First-principles data

According to SevenNet-0 (machine-learned potential), AsC2Hf4Se (P-6m2) has a unit cell volume (Z = 1) of 127.5 Å³.

According to AM05, Cd2CsH3O10S2 (C2/m) has a unit cell volume (Z = 2) of 475.3 Å³ and a volume per atom of 13.20 Å³.

At the PBEsol level, MgTiF6 (Fm-3m) shows a unit cell volume of 457.4 Å³, a number of formula units Z of 4 and a volume per atom of 14.29 Å³.

According to MACE-MPA-0 (machine-learned potential), In2TaZn (P4/mmm) has a unit cell volume of 75.77 Å³, a number of formula units Z of 1 and a volume per atom of 18.94 Å³.

According to r2SCAN, AlGeSc (I4/mmm) has a unit cell volume (Z = 4) of 214.4 Å³.

At the r2SCAN level, Be2Zr (I41/amd) shows a unit cell volume of 164.5 Å³, a number of formula units Z of 4 and a volume per atom of 13.71 Å³.

According to PBEsol, Se8SiV4 (F-43m) has a unit cell volume (Z = 4) of 989.4 Å³.

At the r2SCAN+rVV10 level, BrO3PbV (Pca21) shows a unit cell volume (Z = 4) of 393.1 Å³.

According to r2SCAN, Lu2YIr (Pnma) has a unit cell volume of 405.3 Å³ and a number of formula units Z of 4.

At the PBEsol level, HgRhSiO4(OH) (Pnma) shows a unit cell volume of 375.5 Å³ and a number of atoms in the cell of 36.

At the MACE-MPA-0 (machine-learned potential) level, Co2NbRu2Ti (Imm2) shows a unit cell volume (12 atoms) of 168.5 Å³.

At the PBEsol level, Rb3TlGa4Se4Te4 (C222) shows a unit cell volume (Z = 2) of 947.2 Å³.

According to PBEsol, BaCuLaS2Te (Cmcm) has a unit cell volume (24 atoms) of 685.8 Å³.

According to HSE06, C2Ge3Sn3 (Pmm2) has a unit cell volume of 158.5 Å³ and a number of formula units Z of 1.

According to r2SCAN+D3(BJ), Bi2Sb4Se9 (P-1) has a unit cell volume (Z = 1) of 416.9 Å³ and a volume per atom of 27.79 Å³.

At the r2SCAN level, Be4Fe5RuSi6 (I4/mmm) shows a unit cell volume (32 atoms) of 320.6 Å³.

At the r2SCAN level, MoInB (Cmmm) shows a unit cell volume of 179.2 Å³ and a number of formula units Z of 4.

According to HSE06, La2Co2Al (Immm) has a unit cell volume of 205.3 Å³ and a number of formula units Z of 2.

According to TM, PdCu (R-3m) has a unit cell volume (hexagonal axes) of 78.24 Å³, a number of formula units Z of 3 and a volume per atom of 13.04 Å³.

At the PBEsol level, ordered InGa0.5Al0.5Se3 (R3) shows a unit cell volume (hexagonal axes, 30 atoms) of 692.2 Å³.

According to r2SCAN, IInO3Ti (R-3) has a unit cell volume (hexagonal axes) of 852.1 Å³ and a number of atoms in the cell of 36.

According to MACE-MPA-0 (machine-learned potential), GaN2STi4 (P-6m2) has a unit cell volume (8 atoms) of 101.1 Å³.

At the PBEsol level, AuSbSr (F-43m) shows a unit cell volume (12 atoms) of 332.9 Å³.

According to r2SCAN+rVV10, Co6Ge6Zr (P6/mmm) has a unit cell volume of 166.3 Å³ and a number of formula units Z of 1.